{"compound": "antiperovskite AlDy3C", "method": "r2SCAN meta-GGA", "nearest neighbours (Dy–C) [Å]": 2.44, "nearest neighbours (Dy–Al) [Å]": 3.44}
{"compound": "cubic GaAs (110) grown on cubic NaBr (100)", "method": "r²SCAN+rVV10", "work of separation [J/m²]": 0.184, "shortest distance across [Å]": 2.94, "interface dipole [eV]": 0.547}